r2SCAN+rVV10 with HSE06 band edges predicts that Fd-3m LuRh2(110) on R-3m RbLuO2(10-14) (remark: this method failed a lab check: a barrier's change between two metals on one substrate) has an n-type barrier height of 2.13 eV and a p-type barrier height of 3.04 eV. r2SCAN+rVV10 gives Hf₀.₆₆Si₀.₂₁Al₀.₁₃O₁.₆₆N₀.₁₈ glass (remark: a learned potential made the glass) a high-frequency relative permittivity (ε∞) of 4.04 and a static dielectric constant of 15.9.